{"formula": "orthorhombic InGa2SbAs2", "sg": "No. 44", "xc": "DFT-PBEsol", "volume of the unit cell [Å³]": 316.5, "number of atoms in the cell": 12}